* TeO$_{3}$ (space group No. 182): r2SCAN+rVV10 formation energy -0.9 eV/atom [measured: TeO3 (R-3c): formation enthalpy -348 kJ/mol (298 K)]
* AcGeRuO$_{6}$ (space group No. 163): r2SCAN formation energy -2.2 eV/atom
* Fe$_{7}$Cu$_{2}$ (space group No. 69): r2SCAN formation energy 0.0 eV/atom
* Y$_{5}$Pb$_{2}$O$_{12}$ (space group No. 12): MACE-MPA-0 (machine-learned potential) formation energy -2.7 eV/atom